Q: What does DFT (PBEsol) give for GeSn (space group P-6m2)?
A: The unit-cell volume (4 atoms) is 114.3 Å³.

Q: What does PET-OMAD-S+D3(BJ) (machine-learned potential) give for B$_2$InN$_4$Y (space group Cm)?
A: The unit-cell volume (Z = 2) is 189.4 Å³ and the volume per atom is 11.84 Å³.

Q: What does r2SCAN+U give for Ag2NiO3 (space group P-3m1)?
A: The unit-cell volume is 67.32 Å³, the number of formula units Z is 1 and the volume per atom is 11.22 Å³.

Q: What does DFT (PBEsol) give for C$_2$Mg (space group C2/m)?
A: The unit-cell volume is 142.4 Å³ and the number of formula units Z is 4.